| formula | space group | theory | electronic specific-heat coefficient γ [mJ/(mol K²)] |
|---|---|---|---|
| VCrGaC | P-3m1 | PBEsol+DMFT | 6.348 |